Simulation summary

Experiment gives KC8 (Fddd) a plasma energy of 4.65 eV (in the basal plane, reflectivity) and a plasma energy of 2 eV (single crystal, along c, approximate, effective Drude value, E parallel to c, polarized optical reflectance). KC8 (space group Fddd) was studied in DFT (r2SCAN), where its plasma energy ħω_p along a equals 5.0 eV, its Drude plasma frequency along b equals 5.1 eV and its Drude plasma energy ħω_p in the c direction equals 0.94 eV.
CrB-type CoTh was studied in DFT (r2SCAN), where its plasma energy ħω_p along a equals 6.0 eV, its Drude plasma frequency along b equals 4.0 eV and its Drude plasma energy ħω_p in the c direction equals 6.0 eV.
Within DFT (r2SCAN), NiPdAs (space group P-62m) is found to have a ħΩ_p of 4.0 eV, a Fermi-surface rms of the electron group velocity of 0.37 ×10⁶ m/s, a density of states at the Fermi level for both spins of 0.63 per eV per atom, an electron-phonon coupling parameter λ_ep of 0.51, a transport EPC parameter of 0.56 and a phonon energy at 50% of the integrated transport EPC strength λ_tr of 11 meV.
Sn3Co2Mn (space group Cmmm, orthorhombic) was studied in DFT-PBEsol, where its plasma energy ħω_p per spin equals 1.8 eV, its density of states at the Fermi level per spin equals 0.25 per eV per atom, its λ_e-ph (spin-up and spin-down carriers, each) equals 0.34 and its transport EPC parameter in each spin channel equals 0.31.